First-principles data

compound  space group  case  theory  result
BaZrN₂  P4/nmm  -  DFT (PBEsol)  min. optical phonon freq. at Γ (imag. as negative) 72.24 cm-1; directionally averaged lattice thermal conductivity κL at 300 K 4.543 W/(m K); basal-plane (⊥ c) lattice thermal conductivity at T = 300 K 5.176 W/(m K); κl,avg (300 K, no isotope scattering) 4.566 W/(m K)
GdHgGa  P6₃/mmc  +2% uniaxial strain along [1-100]  DFT (PBEsol)  cell volume per atom 22.1 Å^3/atom